Computed values

With r2SCAN, we obtain for tetragonal RaMgGe in #129 a reflectance at 450 nm of 47 %, a reflectance at 550 nm of 48 %, a reflectance at 633 nm of 51 % and a reflectance at 650 nm of 51 %.

Calculations on orthorhombic TaNi<sub>2</sub>B<sub>4</sub> in #71 with r2SCAN yield a reflectance at 450 nm of 45 %, a reflectance at 550 nm of 51 %, a reflectance at 633 nm of 53 % and a reflectance at 650 nm of 53 %.

Calculations on hexagonal SrAg<sub>2</sub>Zn<sub>3</sub> in #191 with r2SCAN yield a reflectance at 450 nm of 62 %, a reflectance at 550 nm of 73 %, a reflectance at 633 nm of 71 % and a reflectance at 650 nm of 71 %.

With r²SCAN+rVV10, we obtain for monoclinic Au<sub>3</sub>Bi<sub>4</sub> in #12 a reflectance at 450 nm of 78 %, a reflectance at 550 nm of 80 %, a reflectance at 633 nm of 78 % and a reflectance at 650 nm of 78 %.

Calculations on tetragonal TaNi<sub>6</sub>Al in #123 with r2SCAN yield a reflectance at 450 nm of 59 %, a reflectance at 550 nm of 62 %, a reflectance at 633 nm of 68 % and a reflectance at 650 nm of 68 %.

Calculations on rhombohedral La<sub>3</sub>Pt<sub>8</sub>Ge in #160 with r2SCAN yield a reflectance at 450 nm of 52 %, a reflectance at 550 nm of 54 %, a reflectance at 633 nm of 52 % and a reflectance at 650 nm of 52 %.

Calculations on Na2ZnSn3 in Cm with r2SCAN yield a reflectance at 450 nm of 61 %, a reflectance at 550 nm of 54 %, a reflectance at 633 nm of 52 % and a reflectance at 650 nm of 52 %.

Calculations on orthorhombic YCuGa<sub>4</sub> in #63 with r2SCAN yield a reflectance at 450 nm of 66 %, a reflectance at 550 nm of 66 %, a reflectance at 633 nm of 66 % and a reflectance at 650 nm of 66 %.